{"compound": "Cd3HgSe4", "space_group": "P-43m", "method": "LDA", "conventional cell volume [Å³]": 221.5, "number of formula units Z": 1}